First-principles data

| Crystal | Symmetry | Theory | Shear modulus G [GPa] | Young modulus [GPa] | Transverse contraction ratio | Mass per unit volume [g/cm^3] | Bulk modulus [GPa] | Universal anisotropic index |
|---|---|---|---|---|---|---|---|---|
| monoclinic Sc2Mn3Ir | C2/m | r2SCAN | 67.4 | 166 | 0.23 | 7.59 | 100 | 0.36 |